Compound & Symmetry & System & Theory & Remark & Result \\
\hline
TaNbPd & #127 & 1 + 1 superlattice & PBEsol & - & reflectance at 589 nm 62.05 %; refractive index at 589 nm 3.194; refractive index at 193 nm 1.338; extinction coefficient at 193 nm 2.167 \\
KVCl6 & #216 & Va_K× defect, 32-atom cell, from the pure elements & r²SCAN & - & formation energy 5.5 eV \\
CdGeGa2O5 & #156 & - & RPA@r²SCAN & - & formation energy -1.4 eV/atom \\
Zr4C3N (110) & #221 & outermost layer half a plane of Zr2C2, subsurface Zr2CN & r²SCAN & - & surface energy 2.4 J/m2 \\
Au2Cu3 & Fdd2 & - & PBEsol & - & formation energy 0.0 eV/atom \\
Y2Ir4ZnGe3 & #115 & - & r²SCAN & - & electrons per atom (filled shells, Y 4d) 2.0; band centre from the Fermi level (filled shells, Y 4d) -2.96 eV; electrons per atom (filled shells, Ir 5d) 8.2; band centre from the Fermi level (filled shells, Ir 5d) -3.05 eV; electrons per atom (filled shells, Zn 3d) 9.9; band centre from the Fermi level (filled shells, Zn 3d) -7.50 eV \\
CrSiAsO & #26 & at 300 K & r²SCAN & - & median free path (heat carriers) 19 nm; median speed (heat carriers) 2.9 km/s; median lifetime (heat carriers) 6.3 ps \\
Cr4Zn & #87 & - & PBEsol & - & bulk modulus 236 GPa \\
BaTaAs2 & P63/mmc & - & SevenNet-l3i5 (machine-learned potential) & - & formation energy -0.7 eV/atom \\
Sr3ScCrO6 & #167 & - & Boltzmann equation in r²SCAN+U & - & share of the lattice thermal conductivity that is tunnelling between modes at 300 K by the Boltzmann equation in r2SCAN+U 11.23 %; mean width of the phonons, as a share of their frequency, at 300 K by the Boltzmann equation in r2SCAN+U 1.48 % \\
SnMoO4 & #5 & - & r²SCAN & - & theoretical band gap 2.8 eV \\
Ir3Ni & #47 & - & LDA & - & density of states within about 0.4 eV of the Fermi level 1.175 states/eV per atom \\
Cs2MnP2Se6 & #14 & - & r²SCAN+rVV10 & - & energy above hull 0.0 meV/atom; cohesive energy 3.40 eV/atom; density 4.34 g/cm³ \\
Co2(OH)3Br & #12 & - & r²SCAN+U & - & magnetic moment 0.3 μB/atom \\
Sr3CaY3Te8 & R-3m & - & r²SCAN+rVV10 & - & interband ε2 (3 eV) 8.2; interband ε2 (5 eV) 8.8 \\
a-Ge-Se-Si (30 at.% Se and 20 at.% Si, balance Ge) & - & - & r²SCAN with HSE06's shift & a learned potential made the glass & refractive index at 1550 nm 3.775 \\
SnSi7 & #8 & +0.8% biaxial strain in the (001) plane & GFN1-xTB (tight binding) & - & lowest optical phonon at the zone centre (negative if imaginary) 58.43 cm⁻¹ \\
RbTiBr3 & #2 & - & HSE06 & - & electronic permittivity 3.26; refractive index 1.81; birefringence 0.140; reflectance below the gap 0.082; electronic polarisability 15.8 Å³ per formula unit \\
FrTlCuF6 & #74 & - & r²SCAN shifted to the HSE06 gap & - & refractive index at 589 nm (along a) 1.65; refractive index at 589 nm (along b) 1.59; refractive index at 589 nm (along c) 1.62 \\
Na2NiPuO6 & #14 & - & r²SCAN+U & - & nearest neighbours (Ni–O) 1.89 Å; nearest neighbours (Pu–O) 1.90 Å; nearest neighbours (Na–O) 2.35 Å \\
double perovskite LiLa2RuO6 & - & - & r²SCAN & - & formation energy -2.7 eV/atom \\
KNaMg2Si4O10F2 & #12 & - & r²SCAN & - & mean Bader basin volume (K) 20.8 Å³; mean Bader basin volume (Na) 6.9 Å³; mean Bader basin volume (Mg) 4.4 Å³; mean Bader basin volume (Si) 2.8 Å³; mean Bader basin volume (O) 16.2 Å³; mean Bader basin volume (F) 15.5 Å³ \\
Pb4Zr3O10 & #139 & on the lattice of Ba4Zr3O10 & HSE06 & - & theoretical band gap 3.1 eV \\
AlB3N4 & #115 & at 3 GPa & HSE06 & - & theoretical smallest direct gap 4.910 eV \\
Y3ScGa12 & #123 & - & r²SCAN & - & field gradient Vzz (Sc) -0.94 ×10²¹ V/m²; field gradient's asymmetry (Sc) 0.00; quadrupole coupling size (Sc) 5.01 MHz; highest NQR line (Sc) 1.07 MHz \\
La3CS2 & #70 & - & r²SCAN & - & band centre from the Fermi level (filled shells, S 3p) -4.21 eV \\
K2Na2HfTe4 & C222 & - & LDA & - & volume 37 Å³/atom \\
NiThF6 & #225 & - & r²SCAN+U & - & electrons per atom (filled shells, Ni 3d) 8.1; band centre from the valence band top (filled shells, Ni 3d) -1.23 eV; electrons per atom (filled shells, Th 6d) 1.1; band centre from the valence band top (filled shells, Th 6d) -3.25 eV; electrons per atom (filled shells, Th 5f) 0.6; band centre from the valence band top (filled shells, Th 5f) -2.60 eV \\
a-Se0.57Ge0.33Te0.1 & - & - & r²SCAN+rVV10 & a learned potential made the glass & density 4.383 g/cm³; Young's modulus 17.715 GPa; mean coordination 2.650; mean bond length 2.420 Å; formation energy -0.161 eV/atom \\
Ag2Ti2VO6(PO4) & #33 & temperature: 300 & r²SCAN+rVV10 & - & lattice thermal conductivity along c at 300 K by the Boltzmann equation in r2SCAN 1.03 W/(m K) \\
Co2GaAl & Fm-3m & (110) surface, ending in Co2GaAl over Co2GaAl & r²SCAN & - & work function 5.0 eV \\
Zr4GeSb & #124 & - & r²SCAN & - & elastic constant (C11) 215 GPa; elastic constant (C12) 73.0 GPa; elastic constant (C13) 68.9 GPa; elastic constant (C33) 228 GPa; elastic constant (C44) 97.2 GPa; elastic constant (C66) 68.7 GPa \\